GW (G0W0 from PBE) run on Pb2ZrTiO6 (P4mm), 1 + 1 superlattice finished: theoretical band gap = 2.97 eV